DFT results

r2SCAN gives MgTi₄Ni₅ in P4/mmm (remark: metallic, and in good metals electrons carry most of the heat) a bulk over shear modulus of 3.29, a longitudinal sound speed of 5.60 km/s, a transverse sound speed of 2.60 km/s, a mean sound speed of 2.93 km/s, a Debye temperature of 366 K and a minimum lattice thermal conductivity of 1.1 W/(m K).